1. arsenopyrite-type RuSbTe, element: Sb: r2SCAN, calibrated ¹²¹Sb isomer shift -0.19 mm/s